With GGA-PBE, we obtain for ordered Cd0.5Zn0.5Se0.5Te0.5 in P3m1, #156 a unit cell volume of 117.8 Å³ and a number of atoms in the cell of 4.